Computed values

## Cu5 Te4 (P3m1)
r²SCAN results
RMS Fermi velocity vF,rms: 5.42 10⁵ m/s
ωp,a: 3.30 eV
unscreened plasma frequency along b: 3.30 eV
c-axis plasma energy ħω_p: 1.91 eV

## Ca3Sn (Pm-3m)
r²SCAN results
RMS Fermi velocity vF,rms: 2.50 10⁵ m/s

## Ba2 Nb4 O9 Ta1 (P4/mmm)
r²SCAN results
RMS Fermi velocity vF,rms: 5.92 10⁵ m/s
ωp,a: 3.69 eV
unscreened plasma frequency along b: 3.69 eV
c-axis plasma energy ħω_p: 0.87 eV

## Cu1 Ge3 Ho2 (P3m1)
r²SCAN results
RMS Fermi velocity vF,rms: 6.91 10⁵ m/s
intermediate-to-minimum plasma frequency ratio: 2.3

## K3 Nb4 O12 Sr1 (Im-3m)
r²SCAN results
RMS Fermi velocity vF,rms: 5.31 10⁵ m/s
ωp,a: 2.94 eV
unscreened plasma frequency along b: 2.94 eV
c-axis plasma energy ħω_p: 2.94 eV

## In3 Mg1 Sr4 (Im-3m)
r²SCAN results
RMS Fermi velocity vF,rms: 7.23 10⁵ m/s
ωp,a: 3.39 eV
unscreened plasma frequency along b: 3.39 eV
c-axis plasma energy ħω_p: 3.39 eV

## Pt1 Zr1 (Pm-3m)
r²SCAN results
RMS Fermi velocity vF,rms: 6.07 10⁵ m/s
ωp,a: 6.93 eV
unscreened plasma frequency along b: 6.93 eV
c-axis plasma energy ħω_p: 6.93 eV

## Al1 Ni6 Ta4 Zr2 (R-3m)
r²SCAN results
RMS Fermi velocity vF,rms: 2.34 10⁵ m/s
ωp,a: 3.01 eV
unscreened plasma frequency along b: 3.01 eV
c-axis plasma energy ħω_p: 2.36 eV